Si$_{0.9}$H$_{0.1}$ glass (mass density 2.199 g cm⁻³) | r2SCAN+rVV10 (remark: a learned potential made the glass; this method failed its lab check; its conductivities tend to be low) | Allen-Feldman thermal conductivity at 300 K 0.653 W m-1 K-1 | thermal diffusivity at 300 K 0.393 mm²/s
amorphous Zr90La10 oxynitride with 39% N | r2SCAN+rVV10 (remark: a learned potential made the glass; this method failed its lab check; its conductivities tend to be low) | Allen-Feldman thermal conductivity at 300 K 0.932 W m-1 K-1 | thermal diffusivity at 300 K 0.400 mm²/s
Hf$_{0.68}$Zr$_{0.17}$Al$_{0.1}$Si$_{0.05}$O$_{1.42}$N$_{0.35}$ glass | r2SCAN+rVV10 (remark: a learned potential made the glass; this method failed its lab check; its conductivities tend to be low) | Allen-Feldman thermal conductivity at 300 K 0.814 W m-1 K-1 | thermal diffusivity at 300 K 0.331 mm²/s
In$_{11}$Ge$_{44}$Te$_{19}$Se$_{26}$ glass (at.%) | r2SCAN+rVV10 (remark: a learned potential made the glass; this method failed its lab check; its conductivities tend to be low) | Allen-Feldman thermal conductivity at 300 K 0.197 W m-1 K-1 | thermal diffusivity at 300 K 0.137 mm²/s